Calculated properties

[r²SCAN] monoclinic CmAsS (P2_1/m): distance to the convex hull = 0.0 meV/atom, cohesive energy Ec = 4.90 eV/atom, density of states at the Fermi energy = 0.006 per eV per atom, bare electronic specific heat coefficient γ = 0.016 ×10⁻⁴ k_B/K per atom, calculated density = 8.97 g/cm³, total magnetic moment = 0.00 μB per formula unit